compound, symmetry, method, result
triclinic ScNbO3, #1, r2SCAN, cell volume 693.6 Å³; number of formula units Z 12
alpha-SeO2, -, revPBE+D3, volume of the unit cell (24 atoms) 362.9 Å³
tetragonal CeMn4Al8, #139, r2SCAN, volume of the conventional unit cell 410.8 Å³; number of formula units Z 2; volume per atom 15.80 Å³
trigonal LiTaTeO6, #163, r2SCAN, cell volume V 222.7 Å³; number of atoms in the cell 18; volume per atom 12.37 Å³
orthorhombic MgZn3O4, #63, r2SCAN, volume of the unit cell 394.8 Å³; number of formula units Z 4; volume per atom 12.34 Å³
hexagonal Pd4GeSn, #187, r2SCAN, unit cell volume 95.34 Å³; number of atoms in the cell 6
orthorhombic MgAg3Sn2, #63, r2SCAN, cell volume 510.2 Å³; number of atoms in the cell 24; volume per atom 21.26 Å³
tetragonal TaMnPtRh, #119, PBEsol, unit cell volume 114.9 Å³; number of formula units Z 2; volume per atom 14.37 Å³
Nd2Cd6S9, P-31m, r2SCAN, unit cell volume 898.3 Å³; number of formula units Z 2; volume per atom 26.42 Å³
BaAu12, Fm-3c, r2SCAN, conventional cell volume (Z = 8) 2177 Å³
Bi2Po2Te, R-3m, r²SCAN+D4, unit cell volume (hexagonal axes) 547.6 Å³; number of formula units Z 3
B2 PdCu, Pm-3m, r2SCAN, unit cell volume (2 atoms) 26.57 Å³